Compound  Symmetry  Theory  Result
Li2HgGa2Br6  P-1, #2  r2SCAN+rVV10  conventional cell volume 349.9 Å³; number of formula units Z 1; volume per atom 31.81 Å³
CuAsSe2  P-4m2, #115  PET-OMAD-S (machine-learned potential)  volume of the conventional unit cell (4 atoms) 89.04 Å³; volume per atom 22.26 Å³
HfSn3S6Se2  C2, #5  PBEsol  volume of the unit cell (24 atoms) 570.5 Å³
ordered Ta1.25Nb0.75O3  P321, #150  HSE06  unit cell volume (20 atoms) 225.8 Å³; volume per atom 11.29 Å³
NiIn2  P4/mmm, #123  BEEF-vdW  conventional cell volume (Z = 1) 62.32 Å³; volume per atom 20.77 Å³
CaNi2O3(O2)  Pmmn, #59  r²SCAN  conventional cell volume 204.0 Å³; number of atoms in the cell 16; volume per atom 12.75 Å³
body-centered cubic potassium metal  -  PET-OMat-S (machine-learned potential)  unit-cell volume (2 atoms) 145.7 Å³; volume per atom 72.87 Å³
KCo2As2  I4/mmm, #139  r²SCAN  unit cell volume 191.3 Å³; number of formula units Z 2
MoCoNi2  Cmcm, #63  r2SCAN+rVV10  cell volume V (Z = 4) 181.2 Å³
AgPtCuAl5  Cmcm, #63  r²SCAN  volume of the unit cell (32 atoms) 480.0 Å³
CsRbMgSe2  P-4m2  LDA  volume of the unit cell (Z = 1) 164.7 Å³
BiVTe4  P2/m, #10  PBEsol  cell volume V (6 atoms) 171.8 Å³; volume per atom 28.63 Å³
Mn5O8  R-3m, #166  r2SCAN+U  unit cell volume (hexagonal axes) 416.9 Å³; number of formula units Z 3
Sr4CaS5  I4/mmm  r2SCAN+rVV10  unit cell volume 528.0 Å³; number of atoms in the cell 20
InAl2N2Sb  P3m1, #156  LDA  volume of the conventional unit cell (6 atoms) 101.1 Å³
Ba4PaN4  C2/m, #12  r2SCAN+rVV10  cell volume (18 atoms) 460.6 Å³
rock-salt lead(II) telluride  Fm-3m, #225  r2SCAN+rVV10  cell volume V 273.4 Å³; number of atoms in the cell 8
MgHf3Pt2  Pmc2_1, #26  PBEsol  cell volume 233.9 Å³; number of atoms in the cell 12
WGe  P213  r²SCAN  volume of the unit cell 122.8 Å³; number of formula units Z 4
Sn4SSe2Te  P2/m, #10  r²SCAN  unit cell volume 222.7 Å³; number of atoms in the cell 8; volume per atom 27.84 Å³
BaLuCuS3  Cmcm, #63  r2SCAN+rVV10  unit cell volume (Z = 4) 528.7 Å³
L12 Pt3Zn  Pm-3m, #221  PBE  unit-cell volume 60.65 Å³; number of atoms in the cell 4; volume per atom 15.16 Å³
Cs4CuNi3O8  Amm2, #38  r²SCAN  unit cell volume (Z = 2) 699.5 Å³
AlSb  Immm  PBEsol  unit-cell volume (Z = 2) 89.50 Å³; volume per atom 22.38 Å³
V6WO12  R-3, #148  r²SCAN  unit cell volume (hexagonal axes) 573.9 Å³; number of atoms in the cell 57
Pt4GaSn  P4/mmm, #123  HSE06  unit-cell volume (6 atoms) 106.8 Å³
SrSbS2I  P2_1/m, #11  r²SCAN  unit cell volume (Z = 2) 344.7 Å³; volume per atom 34.47 Å³
TcTe7S4O27F  P1, #1  r2SCAN+rVV10  conventional cell volume (40 atoms) 566.4 Å³; volume per atom 14.16 Å³
Ru5Rh  P-6m2, #187  PBEsol  cell volume V 80.06 Å³; number of formula units Z 1
K2AgNbS4  Fddd, #70  r2SCAN+rVV10  cell volume V (Z = 8) 1754 Å³
Si2As4O9F2  C2  PBE  conventional cell volume (Z = 2) 623.9 Å³
KLi4Br5  Cmc21  r2SCAN+rVV10  unit cell volume 1105 Å³; number of formula units Z 4; volume per atom 27.62 Å³